{"compound": "MgZn2-type ThTc₂", "method": "r²SCAN", "unscreened plasma energy of free electrons [eV]": 3.76, "least unscreened plasma energy over polarisations [eV]": 2.56, "lowest plasmon [eV]": 11.70, "plasmonic quality −ε1/ε2 at 633 nm": 0.15, "sunlight absorbed by an opaque piece [%]": 33, "daylight through a 10 nm film [%]": 11}